Calculated properties

Formula  Symmetry  Functional  Remark  Result
SrYMg2Ni8  R3m, no. 160  r2SCAN  -  local magnetic moment on Y -0.06 Bohr magnetons
Zn2In2O5  P63/mmc  r2SCAN+SOC  -  spin-splitting energy ΔE (VB) 0.00 meV; linear-in-k valence-band spin-splitting parameter 0.00 eV Å; SOC-induced conduction-band spin splitting 0.00 meV; spin-splitting strength α in the conduction band 0.00 eV Å
K2CuIBr6  I4/mmm, no. 139  r2SCAN+rVV10  -  E_f -0.86 eV/atom
RbAlSi  P-6m2, no. 187  optB88-vdW  doubtful  hole conductivity effective mass (directional harmonic mean) 0.243 m0
K2LiScBr6  P4/mcc  LDA  -  E_f -1.98 eV/atom
W3Rh  Pm-3m, no. 221  MS0  -  volume 15.1 Å^3/atom
Nb3Sn(110) [Pm-3n]/CuInTe2(110) [I-42d] stack  -  r2SCAN+rVV10  this method failed a lab check: work of separation  W_sep 2.60 J m⁻²
Na2Y2ZrSe6  C2/m  r2SCAN+rVV10  -  n-type DOS effective mass 1.5 m0; effective density of states at the conduction band edge at room temperature 4.8e+19 cm⁻³; CB1–CB2 separation 0.23 eV; hole eff. mass 0.65 m0; hole DOS effective mass 1.2 m0; effective density of states in the valence band at room temperature 3.5e+19 cm⁻³